First-principles data

Formula, Symmetry, Functional, Result
CoCuSc2, "P4/mmm, No. 123", r²SCAN, convex hull distance ΔE_hull 29 meV/atom; atomisation energy per atom 4.43 eV/atom; DOS at the Fermi level 0.64 per eV per atom; γ_band 6.00 mJ/(mol K²); mass per unit volume 5.39 g/cm3
AlAsNi4Pd, "P4/mmm, No. 123", r²SCAN, convex hull distance ΔE_hull 11 meV/atom; atomisation energy per atom 4.57 eV/atom; DOS at the Fermi level 0.15 per eV per atom; γ_band 2.38 mJ/(mol K²); mass per unit volume 8.38 g/cm3
RuTaW4, "P-3m1, No. 164", PBEsol+DMFT, Sommerfeld constant 14.538 mJ/(mol K²)
MgPtZn2, "Fm-3m, No. 225", r²SCAN, convex hull distance ΔE_hull 57 meV/atom; atomisation energy per atom 3.07 eV/atom; DOS at the Fermi level 0.27 per eV per atom; γ_band 2.52 mJ/(mol K²); mass per unit volume 9.83 g/cm3; formation energy E_f calculated with spin–orbit coupling (SOC) -0.478 eV/atom